Calculated properties

Calculations on CoPdAg$_2$In [P3m1] (ε$_{biax}$ = +2.4% in the (0001) plane, all other strains zero) with DFT-PBEsol yield a lowest optical phonon frequency at Γ (imaginary shown as negative) of 80.56 cm^-1.
With DFT-r2SCAN, we obtain for rhombohedral BaBiO$_3$ a lowest optical phonon frequency at Γ (imaginary shown as negative) of -25.94 cm^-1.
Calculations on TiAs$_2$ [P6$_4$22] with DFT-r2SCAN yield a lowest optical phonon frequency at Γ (imaginary shown as negative) of -26.04 cm^-1.
Calculations on GaGeSb [P$\bar{3}$m1] with DFT (LDA) yield a lowest optical phonon frequency at Γ (imaginary shown as negative) of 40.87 cm^-1.
Calculations on Hf$_2$GaAl$_3$ [R$\bar{3}$m] with PET-OMAD-S (machine-learned potential) yield a lowest optical phonon frequency at Γ (imaginary shown as negative) of 106.7 cm^-1.
With DFT-PBEsol, we obtain for B3 BeTe (-0.75% strain applied along the [110] axis) a lowest optical phonon frequency at Γ (imaginary shown as negative) of 473.8 cm^-1, a Tr(κ$_L$)/3 at 300 K of 85.46 W/m-K and a Tr(κ$_L$)/3 at 300 K with zero isotopic mass variance of 171.6 W/m-K.
With HSE12s, we obtain for YAuZnAl$_2$ [I4mm] a lowest optical phonon frequency at Γ (imaginary shown as negative) of 87.19 cm^-1.
With DFT (LDA), we obtain for Ni$_3$Ge [P6$_3$/mmc] a lowest optical phonon frequency at Γ (imaginary shown as negative) of 51.31 cm^-1.